Calculated properties

## monoclinic RhSnTe (space group P2₁/c)
r2SCAN meta-GGA results
cv at 298 K: 0.205 J/(g K)